formula & symmetry & case & method & remark & electron effective mass m* [mₑ] \\
\hline
In$_6$S$_7$ & P2$_1$/m & -1.5% equibiaxial strain in (001) & GGA-PBEsol & doubtful: the gap is so narrow that the bands may be inverted & 0.52 \\